Calculated properties

Q: What does MACE-MPA-0 (machine-learned potential) give for Hf₃ZrS₈ (P-4m2, No. 115)?
A: The unit cell volume is 248.3 Å³, the number of formula units Z is 1 and the volume per atom is 20.69 Å³.